KRbCs₂I₄ in #10 by r2SCAN+rVV10 => nearest neighbours (K–I) 3.57 Å, nearest neighbours (Rb–I) 3.63 Å, nearest neighbours (Cs–I) 3.78 Å
olivine-type ZnLi₂Cl₄ by DFT (r2SCAN) => nearest neighbours (Zn–Cl) 2.23 Å, nearest neighbours (Li–Cl) 2.52 Å
K2TcBr2Cl4 in C2/m by r2SCAN+rVV10 => nearest neighbours (Tc–Cl) 2.36 Å, nearest neighbours (Tc–Br) 2.52 Å, nearest neighbours (K–Cl) 3.29 Å
Al₃Ir₂NiTi₃ in #189 by DFT (r2SCAN) => nearest neighbours (Ni–Al) 2.41 Å, nearest neighbours (Ir–Al) 2.66 Å, nearest neighbours (Ti–Ir) 2.66 Å
Rh₇Dy₄Ge₆ in #229 by DFT (r2SCAN) => nearest neighbours (Rh–Ge) 2.56 Å, nearest neighbours (Dy–Rh) 2.95 Å
PdBaSb in #194 by r2SCAN+rVV10 => nearest neighbours (Pd–Sb) 2.64 Å, nearest neighbours (Ba–Pd) 3.61 Å
Gd₂FrF₇ in #65 by DFT (r2SCAN) => nearest neighbours (Gd–F) 2.25 Å, nearest neighbours (Fr–F) 3.16 Å
Ga₅AuSc₆ in #65 by DFT (r2SCAN) => nearest neighbours (Sc–Ga) 2.89 Å, nearest neighbours (Sc–Au) 2.91 Å
OsTlNaBr₆ in #163 by r2SCAN+rVV10 => nearest neighbours (Os–Br) 2.49 Å, nearest neighbours (Na–Br) 2.90 Å, nearest neighbours (Tl–Br) 3.20 Å
AlLa₅Se₄ in #87 by r2SCAN+rVV10 => nearest neighbours (La–Al) 3.07 Å, nearest neighbours (La–Se) 3.07 Å
FeCr₄Ti₉ in #194 by DFT (r2SCAN) => nearest neighbours (Ti–Fe) 2.36 Å, nearest neighbours (Cr–Cr) 2.50 Å, nearest neighbours (Ti–Cr) 2.68 Å
Sn₄Pt₃NiBa₂ in #115 by DFT (r2SCAN) => nearest neighbours (Ni–Sn) 2.66 Å, nearest neighbours (Pt–Sn) 2.66 Å, nearest neighbours (Ba–Ni) 3.52 Å